First-principles data

DFT (r2SCAN) predicts that La2(SO4)3 in R-3c (remark: without LO-TO splitting) has a highest-frequency Γ mode without LO–TO splitting of 1233 cm⁻¹.
DFT (r2SCAN) gives ScCa2S3 in P-3m1, no. 164 (constrained to the Ca2YS3 lattice) (remark: without LO-TO splitting) a highest-frequency Γ mode without LO–TO splitting of 296 cm⁻¹.
DFT (PBEsol) gives HfZnO3 in R-3, no. 148 (remark: without LO-TO splitting) a highest-frequency Γ mode without LO–TO splitting of 655 cm⁻¹.
DFT (PBEsol) gives CaInAlF6 in P312 (remark: without LO-TO splitting) a highest-frequency Γ mode without LO–TO splitting of 554 cm⁻¹.
DFT (PBEsol) gives Zr3PtPd2Al3 in P-62m (remark: without LO-TO splitting) a highest-frequency Γ mode without LO–TO splitting of 333 cm⁻¹.
DFT (PBEsol) gives FeHfSi in P4/nmm, no. 129 (remark: without LO-TO splitting) a highest-frequency Γ mode without LO–TO splitting of 421 cm⁻¹.
r2SCAN+rVV10 gives Lu2MgSe4 in Fd-3m (remark: without LO-TO splitting) a highest-frequency Γ mode without LO–TO splitting of 269 cm⁻¹.
DFT (r2SCAN) predicts that In2AlMgSr2 in Cm, no. 8 (uniaxially strained by +2.25% along [010]) (remark: without LO-TO splitting) has a highest-frequency Γ mode without LO–TO splitting of 231 cm⁻¹.
PET-OMat-S (machine-learned potential) gives LaZr3 in P4/mmm (remark: without LO-TO splitting) a highest-frequency Γ mode without LO–TO splitting of 174 cm⁻¹.
DFT (PBEsol) gives Rb2TeCl4I2 in I4/mmm, no. 139 (external pressure of 4.5 GPa) (remark: without LO-TO splitting) a highest-frequency Γ mode without LO–TO splitting of 296 cm⁻¹.
EAM (force field) gives CoFe2 in P-3m1, no. 164 (remark: without LO-TO splitting) a highest-frequency Γ mode without LO–TO splitting of 294 cm⁻¹.
DFT (PBEsol) predicts that BiBaO2Cl in Cmcm, no. 63 (remark: without LO-TO splitting) has a highest-frequency Γ mode without LO–TO splitting of 548 cm⁻¹.
PET-OMat-S (machine-learned potential) predicts that AuIrHf4 in P4/mmm, no. 123 (remark: without LO-TO splitting) has a highest-frequency Γ mode without LO–TO splitting of 172 cm⁻¹.
DFT (r2SCAN) gives NdSeF in P4/nmm, no. 129 (remark: without LO-TO splitting) a highest-frequency Γ mode without LO–TO splitting of 307 cm⁻¹.
DFT (PBEsol) gives TiBaLi2O4 in I-42m, no. 121 (remark: without LO-TO splitting) a highest-frequency Γ mode without LO–TO splitting of 713 cm⁻¹.
r2SCAN+D3(BJ)-ATM predicts that C in Fd-3m, no. 227 (remark: without LO-TO splitting) has a highest-frequency Γ mode without LO–TO splitting of 1328 cm⁻¹. As measured, it has a highest zone-centre phonon of 1332 cm⁻¹ (diamond, single crystal, T2g, Raman).